Calculated properties

interface of InGaAs (In content 6.25%) with AlGaAs (Al content 81.25%), strained to Al0.8125Ga0.1875As (001) / HSE06 with spin–orbit coupling / electron barrier from the first layer into the second 0.301 eV / hole barrier from the first layer into the second 0.496 eV / theoretical first layer's gap 1.186 eV / theoretical second layer's gap 1.983 eV